DFT results

Task: estimate the DFT (r2SCAN) result for the C_O–Fe_Ga complex in beta-Ga2O3 (remark: the host may rearrange around C_O–Fe_Ga(+6); C_O–Fe_Ga(+6) may not be converged; the host may rearrange around C_O–Fe_Ga(+5); C_O–Fe_Ga(+5) may not be converged).
Answer: (5+/6+) CTL above the VBM 0.92 eV

Task: estimate the DFT (r2SCAN) result for the Ga_As–V_As complex in ZB GaAs (remark: Ga_As–v_As can rearrange into a lower defect).
Answer: (+/2+) CTL above the VBM -0.11 eV, (0/+) CTL above the VBM 0.20 eV and (-/0) CTL above the VBM 0.32 eV

Q: What does hybrid DFT (HSE06) give for Zn_Si in beta-Si3N4 (remark: further charges may be stable)?
A: The (-/0) CTL above the VBM is 0.74 eV, the (-/0) CTL below the CBM is 5.03 eV, the (2-/-) CTL above the VBM is 1.55 eV and the (2-/-) CTL below the CBM is 4.22 eV.

Q: What does r²SCAN with HSE06 band edges give for interstitial Zn in ZnO [P63mc] (remark: further charges may be stable)?
A: The (+/2+) CTL above the VBM is 2.31 eV, the (+/2+) CTL below the CBM is 0.13 eV, the (0/+) CTL above the VBM is 2.41 eV and the (0/+) CTL below the CBM is 0.03 eV.

Q: What does r²SCAN with HSE06 band edges give for Cl_O in Zn4O(AsO4)2 [No. 14] (4e site (0.49, 0.17, 0.01))?
A: The (-/+) CTL above the VBM is 3.50 eV.

Q: What does r²SCAN with HSE06 band edges give for interstitial H in Zn2Ge2AsP3 [C2]?
A: The (-/+) CTL above the VBM is 1.10 eV and the (-/+) CTL below the CBM is 0.70 eV.

Task: estimate the r²SCAN+rVV10 with HSE06 band edges result for Cl_Se in TeSe5 [No. 5] (4c position, (x, y, z) = (0.11, 0.62, 0.82)).
Answer: (0/+) CTL above the VBM 0.59 eV, (0/+) CTL below the CBM 0.79 eV, (-/0) CTL above the VBM 0.92 eV and (-/0) CTL below the CBM 0.46 eV

Task: estimate the hybrid DFT (HSE06) result for Ce on Al's site in Al2SiTe [I-42d].
Answer: (+/2+) CTL above the VBM 0.26 eV, (+/2+) CTL below the CBM 1.32 eV, (0/+) CTL above the VBM 0.46 eV and (0/+) CTL below the CBM 1.12 eV